Calculated properties

[r²SCAN] L21 InPt2Sc, neutral platinum-site vacancy (V_Pt), Pt-rich: formation energy = 0.99 eV